titanium tin selenide (TiSnSe₄) in P2/m, ultrathin sheet, 4 layers / PBE+D3(BJ) / energy of cleavage 0.46 J m-2
berndtite (SnS₂) in P3̄m1, ultrathin sheet, 5 layers / PET-OMat-S+D3(BJ) (machine-learned potential) / energy of cleavage 0.33 J m-2